DFT results

Q: What does HSE06, with r2SCAN's spin-orbit correction give for La2ZnSnO6 (P21/c) (wavelength: 193, thickness: 2000, diameter: 50, bias: 3, gap: HSE06, bands: semilocal)?
A: The calculated band gap in the photodiode is 4.75 eV.

Task: estimate the HSE06, without spin-orbit coupling result for aluminium tetraoxycarbide (#36).
Answer: calculated band gap in the photodiode 5.18 eV